Compound & Symmetry & Theory & Computed least direct gap with spin-orbit coupling [eV] \\
\hline
Ag2CdSnTe3S & Cm, #8 & r2SCAN+rVV10 & 0.19 \\
RbIn5I6 & C2/m, #12 & r2SCAN+rVV10 & 1.68 \\